Calculated properties

| crystal | space group | functional | result |
|---|---|---|---|
| Nb₄SnC₂As | P6̄m2 | r2SCAN meta-GGA | electric field gradient V_zz at Sn -26.4 ×10²¹ V/m²; η of the EFG at Sn 0.00; electric field gradient V_zz at C 0.20 ×10²¹ V/m²; η of the EFG at C 0.00; electric field gradient V_zz at As -4.17 ×10²¹ V/m²; η of the EFG at As 0.00 |
| Ca₂Ti₃O₈ | C2/m | r²SCAN+U | ΔH_f -3.4 eV per atom |